Calculated properties

r2SCAN meta-GGA predicts that the barium palladium zinc germanide Ba2Pd6ZnGe (C2/m) has a minimum palladium–germanium bond distance d_min of 2.46 Å, a minimum palladium–zinc bond distance d_min of 2.57 Å and a minimum barium–palladium bond distance d_min of 3.21 Å. r2SCAN meta-GGA predicts that intermetallic Ba3Pd7Cu2 (R-3m) has a reflectance at 450 nm of 53 %, a reflectance at 550 nm of 52 %, a reflectance at 633 nm of 54 % and a reflectance at 650 nm of 54 %. HSE06 + spin-orbit coupling predicts that holes in marcasite-type FeP2 (Pnnm) has a maximum S²σ/τ at 300 K for abs(S) ≥ 100 μV/K of 27 ×10¹⁰ W/(m K² s). r2SCAN meta-GGA gives Sr3Ag2Mg2P4 (P-3m1) (+2% biaxial strain in the (10-10) plane) a wavenumber of the lowest-lying optical phonon at the Brillouin zone centre (negative if imaginary) of 51.96 cm^-1. r2SCAN meta-GGA gives a neutral vacant germanium site in zirconium germanide Zr3Ge (P4_2/n) (Ge-rich conditions) an energy of formation of 4.1 eV. r2SCAN meta-GGA gives Ag9Ge2O8I (C2/m) a resistivity–mean free path product along the worst axis of 641 ×10⁻¹⁶ Ω m². r2SCAN+rVV10 predicts that amorphous 70.6ZnO–17.6In2O3–11.8WO3 (mol%) (remark: a learned potential made the glass) has an electronic dielectric constant of 4.35 and a static permittivity εs of 15.9. HSE06 hybrid DFT gives the (110) surface of half-Heusler TiNiSn (F-43m) (ending in TiNiSn over TiNiSn, from the bulk band edges) an E_vac − E_VBM of 4.7 eV. GGA-PBEsol gives NbIr3Ga2 (P4/mmm) (at 5 GPa) a V/N of 14 Å3/atom. GGA-PBEsol predicts that a (010)-oriented surface of dicopper tin trisulfide (Imm2) (22.8 Å thick film) has a density of states within about 0.2 eV of the Fermi energy of 0.060 states/eV per atom. r2SCAN meta-GGA gives NiRu2Pt (Pmm2) a minimum nickel–ruthenium bond distance d_min of 2.54 Å, a shortest Ru–Ru bond length of 2.59 Å and a minimum ruthenium–platinum bond distance d_min of 2.62 Å. r2SCAN meta-GGA gives La3RhAuO (P21/m) a dip position in the reflection spectrum of 510 nm and a reflectance at the dip of 37 %. r2SCAN meta-GGA predicts that intermetallic PtAu2Sn2Bi2 (C2/m) has a resistivity–mean free path product along the worst axis of 22.0 ×10⁻¹⁶ Ω m². AFQMC gives NaAgF2 (C2/m) a cohesive energy of the solid of 3.438 eV/atom. r2SCAN meta-GGA gives intermetallic LaSc4Mg5 (P4/mmm) a La 5d PDOS at EF (states/eV/La atom) of 1.58, a La 4f PDOS at EF (states/eV/La atom) of 0.13 and a Sc 3d PDOS at EF (states/eV/Sc atom) of 1.32. r2SCAN meta-GGA gives SnSr2S3F2 (Pnma) a root mean square displacement (RMSD) of Sr along the crystallographic a axis at 298 K of 0.093 Å, an rms vibrational amplitude of Sr in the b direction at 298 K of 0.100 Å, a u_rms of Sr along c at 298 K of 0.092 Å, a root mean square displacement (RMSD) of Sn along the crystallographic a axis at 298 K of 0.098 Å, an rms vibrational amplitude of Sn in the b direction at 298 K of 0.084 Å and a u_rms of Sn along c at 298 K of 0.105 Å. GGA-PBEsol predicts that the titanium tungsten silicide TiW3Si8 (Pmmm) has a wavenumber of the lowest-lying optical phonon at the Brillouin zone centre (negative if imaginary) of 146.4 cm^-1, an electron-phonon coupling constant λ of 0.210 and an electronic mean free path ℓ at 300 K of 13.05 nm. r2SCAN meta-GGA predicts that the gadolinium rhodium telluride GdRhTe (F-43m) has a n(Gd 5d) per atom summed over filled states of 2.2, an occupied Gd 5d band center relative to the valence band maximum of -2.81 eV, a n(Gd 4f) per atom summed over filled states of 7.1, an occupied Gd 4f band center relative to the valence band maximum of -5.18 eV, a n(Rh 4d) per atom summed over filled states of 8.5 and an occupied Rh 4d band center relative to the valence band maximum of -2.27 eV. r2SCAN meta-GGA gives Fe77P23 metallic glass (remark: a learned potential made the glass) a density of 7.06 g/cm³. r2SCAN with HSE06 band edges predicts that the AlN(000-1)/Nb3Sn interface (remark: this method failed its lab check) has an n-type Schottky barrier of 1.93 eV and a p-type Schottky barrier of 3.67 eV. r2SCAN meta-GGA predicts that Zn2MgS2Te (Imm2) has a wavenumber of the lowest-lying optical phonon at the Brillouin zone centre (negative if imaginary) of 60.86 cm^-1, an isotropic average of the lattice thermal conductivity tensor at 300 K of 9.579 W/m·K and a lattice thermal conductivity (κxx + κyy + κzz)/3 at 300 K with one isotope per element of 9.960 W/m·K. HSE06 hybrid DFT predicts that the calcium protactinium sulfide Ca2PaS4 (Pbam) has a theoretical minimum direct band gap of 2.10 eV. HSE06 hybrid DFT predicts that a substitutionally disordered alloy of Sr3VTiO7 (I4/mmm) has a theoretical bandgap of 2.4 eV. r2SCAN+rVV10 predicts that rock-salt LaSb (Fm-3m) has a dip position in the reflection spectrum of 650 nm and a reflectance at the dip of 35 %. r2SCAN+D3(BJ)-ATM gives Al2In2AsSb3 (Pmm2) a harmonic average of the effective mass of holes over crystal directions of 0.134 m₀. r2SCAN meta-GGA gives the lanthanum nickel gallium antimonide LaNi2GaSb (P4/nmm) an average La Bader charge of 1.53 e, an average Ni Bader charge of -0.47 e, an average Ga Bader charge of -0.10 e and an average Sb Bader charge of -0.48 e. r2SCAN meta-GGA predicts that the yttrium scandium zinc oxide Y2ScZnO (P4/mmm) has a reflectance at 450 nm of 51 %, a reflectance at 550 nm of 55 %, a reflectance at 633 nm of 54 % and a reflectance at 650 nm of 53 %. r2SCAN meta-GGA predicts that NiCu2 (Immm) has a shear modulus μ of 70 GPa and an E of 187 GPa. r2SCAN+rVV10 with HSE06 band edges predicts that Pm-3m Rb3AuO(110) on F-43m InAs(110) has a valence band lineup (Rb3AuO measured from InAs) of 0.75 eV and a conduction band lineup (Rb3AuO measured from InAs) of 1.43 eV. r2SCAN meta-GGA gives intermetallic Y4Zn2InAl (R-3m) an electric field gradient Vzz at Zn of 0.02 ×10²¹ V/m², an electric field gradient Vzz at In of 0.47 ×10²¹ V/m², an EFG asymmetry parameter η at the In site of 0.00, a magnitude of the In quadrupole coupling constant of 8.83 MHz, a highest In NQR frequency of 1.47 MHz and an electric field gradient Vzz at Al of -0.04 ×10²¹ V/m². HSE06 + spin-orbit coupling gives MgS0.25Se0.75/Zn0.5625Cd0.4375Se on InP(110) a conduction band lineup (Zn0.5625Cd0.4375Se measured from MgS0.25Se0.75) of -0.919 eV, a valence band lineup (MgS0.25Se0.75 measured from Zn0.5625Cd0.4375Se) of -0.936 eV, a theoretical band gap Eg of MgS0.25Se0.75 of 3.614 eV and a theoretical band gap Eg of Zn0.5625Cd0.4375Se of 1.759 eV. r2SCAN meta-GGA gives a substitutionally disordered alloy of V0.25Zr0.75N (Fm-3m) a formation enthalpy of -1.7 eV/atom.